Simulation summary

Task: estimate the optPBE-vdW result for MgZnSe2 (magnesium zinc selenide) [R3m, rhombohedral].
Answer: cell volume (hexagonal axes) 305.4 Å³ and number of atoms in the cell 12

Q: What does DFT-PBE give for Cs2CdI4 (cesium cadmium iodide) [P2_1/m, monoclinic]?
A: The cell volume (Z = 2) is 759.4 Å³.